Calculated properties

Compound, Space group, Method, Result
BaCoN3, "C2/m, monoclinic", r2SCAN, hole mass parallel to the c-axis 0.52 m₀; effective hole mass m_h along the reciprocal axis a* 4.5 m₀; hole effective mass along the b axis 16 m₀
NiCo(PO4)2, "P2_1/m, monoclinic", r²SCAN+U, hole effective mass along the b axis 5.6 m₀; hole eff. mass (20° from ab-plane normal) 20 m₀; hole eff. mass (20° from a) 36 m₀
Rb2UF6, Immm, r²SCAN+U, hole mass along the a-axis 7.3 m₀
Ac2MgCrO6, "P2_1/c, monoclinic", r²SCAN+U, hole effective mass along the b axis 3.0 m₀; hole eff. mass (9° from a) 3.8 m₀; hole eff. mass (9° from ab-plane normal) 11 m₀
Bi3Mn2O7, "Cm, monoclinic", r²SCAN+U, hole eff. mass (12° from ab-plane normal) 0.75 m₀; hole eff. mass (12° from a) 2.2 m₀
scheelite-type HfSiO4, I41/a, r2SCAN, hole effective mass m_h* in the (001) plane 1.7 m₀; hole mass parallel to the c-axis 9.2 m₀
Ba2CuScO4, "P4/mmm, tetragonal", r2SCAN, hole effective mass m_h* in the (001) plane 5.3 m₀; hole mass parallel to the c-axis 2.7 m₀
AmOF, "R-3m, rhombohedral", r2SCAN, hole effective mass m_h* in the (001) plane 9.1 m₀
ZnIn2F4, "P2_1/m, monoclinic", r²SCAN+rVV10, hole effective mass along the b axis 0.15 m₀; effective hole mass along a direction tilted 12° from the c axis 0.45 m₀; effective hole mass along a direction tilted 12° from the normal to the b–c plane 0.85 m₀
barium hexafluoronickelate(IV), "R-3m, rhombohedral", r²SCAN+U, hole effective mass m_h* in the (001) plane 2.9 m₀; hole mass parallel to the c-axis 11 m₀
Rb2Th2S5, "Cmce, orthorhombic", r²SCAN+rVV10, hole mass parallel to the c-axis 0.75 m₀; hole effective mass along the b axis 0.76 m₀
La2PbAt2, "P-3m1, trigonal", r²SCAN+rVV10, hole effective mass m_h* in the (001) plane 1.0 m₀; hole mass parallel to the c-axis 10 m₀
Li3Tb3ZrS8, "R-3m, rhombohedral", r2SCAN, hole effective mass m_h* in the (001) plane 2.4 m₀; hole mass parallel to the c-axis 0.50 m₀
TlS2IO8, C2/m, r2SCAN, hole effective mass along the b axis 2.2 m₀; effective hole mass along a direction tilted 3° from the c axis 6.9 m₀
Ba3PtS2, "Immm, orthorhombic", r²SCAN+rVV10, hole effective mass along the b axis 0.26 m₀; hole mass along the a-axis 5.1 m₀; hole mass parallel to the c-axis 11 m₀
C5H9N2O8Sm, "C222_1, orthorhombic", r²SCAN+rVV10, hole mass parallel to the c-axis 4.3 m₀; hole effective mass along the b axis 16 m₀; hole mass along the a-axis 16 m₀
Rb2Cu2ZrTe4, "C222, orthorhombic", r²SCAN+rVV10, hole effective mass along the b axis 0.47 m₀; hole mass along the a-axis 1.2 m₀; hole mass parallel to the c-axis 1.3 m₀
Ho2(CO3)(OH)4, "P2_1/c, monoclinic", r²SCAN+rVV10, hole eff. mass (8° from a) 4.2 m₀; hole effective mass along the b axis 14 m₀; hole eff. mass (8° from ab-plane normal) 18 m₀
Na2Cd3(P2O7)2, "P-1, triclinic", r2SCAN, hole eff. mass (24° from a) 4.8 m₀; hole mass along an axis tilted 18° from [10−1] 6.0 m₀
Y3AlTiS7, "P6_3, hexagonal", r2SCAN, hole mass parallel to the c-axis 0.34 m₀
K3EuF7, "Cm, monoclinic", r2SCAN, hole effective mass along the b axis 17 m₀; hole eff. mass (3° from a) 19 m₀; hole eff. mass (3° from ab-plane normal) 22 m₀
K2MnZr2S6, C2/m, r²SCAN+rVV10, hole effective mass along the b axis 3.1 m₀; hole mass along the a-axis 5.4 m₀
RbMnO4, Pnma, r2SCAN, hole effective mass along the b axis 4.0 m₀; hole mass parallel to the c-axis 8.5 m₀
TlPdAuCl6, "Cm, monoclinic", r²SCAN+rVV10, hole eff. mass (3° from a) 3.5 m₀; hole effective mass along the b axis 4.5 m₀; hole eff. mass (3° from ab-plane normal) 8.8 m₀
Mn3Sb4(N2H4)2(OH)2S8, "P-1, triclinic", r²SCAN+rVV10, effective mass of holes at 2° to the b-axis 16 m₀
Ag2P3, C2/m, r2SCAN, effective hole mass along a direction tilted 8° from the normal to the b–c plane 0.54 m₀; hole effective mass along the b axis 0.76 m₀; effective hole mass along a direction tilted 8° from the c axis 0.84 m₀
K3Au3As2, "R-3m, rhombohedral", r²SCAN+rVV10, hole effective mass m_h* in the (001) plane 0.44 m₀; hole mass parallel to the c-axis 2.5 m₀
Rb2CdU2Te6, "C2/m, monoclinic", r²SCAN+rVV10, hole mass along the a-axis 4.2 m₀; hole effective mass along the b axis 5.5 m₀
C10H8O4, C2/c, r²SCAN+rVV10, hole effective mass along [10−1] 2.0 m₀; hole effective mass along the b axis 9.8 m₀; hole mass along an axis tilted 14° from [101] 13 m₀
RbTaTeO6, "P-31c, trigonal", r2SCAN, hole effective mass m_h* in the (001) plane 6.8 m₀; hole mass parallel to the c-axis 9.3 m₀
Cs2Sc2PaSe6, C2/m, r²SCAN+rVV10, hole mass along the a-axis 46 m₀
Li8Sb2S, "Immm, orthorhombic", r2SCAN, hole mass along the a-axis 0.21 m₀; hole effective mass along the b axis 0.94 m₀; hole mass parallel to the c-axis 26 m₀